Calculated properties

Formula & Space group & Method & Principal EFG component V$_{zz}$ at the K site [×10²¹ V/m²] & η$_Q$(K) & Unsigned quadrupole coupling constant (QCC) of K [MHz] & Highest NQR transition frequency for K [MHz] & Principal EFG component V$_{zz}$ at the Mg site [×10²¹ V/m²] & η$_Q$(Mg) \\
\hline
KMgP3O9 & R3 & DFT-r2SCAN & -2.50 & 0.00 & 3.64 & 1.82 & 0.174 & 0.00 \\